Simulation summary

Q: What does GFN1-xTB (tight binding) give for hexagonal diamond elemental tin (space group P63/mmc, hexagonal)?
A: The volume of the unit cell is 138.1 Å³ and the number of atoms in the cell is 4.

Task: estimate the DFT (r2SCAN) result for Cd4S2SeTe (space group I-4).
Answer: volume of the unit cell (16 atoms) 456.3 Å³